PET-OMAD-S (machine-learned potential) run on PbCd2SnSe4 (space group Pmm2) finished: volume of the conventional unit cell = 198.5 Å³, number of atoms in the cell = 8
PET-OMat-S (machine-learned potential) run on InGaSb2 (space group C222) finished: volume of the unit cell (8 atoms) = 210.1 Å³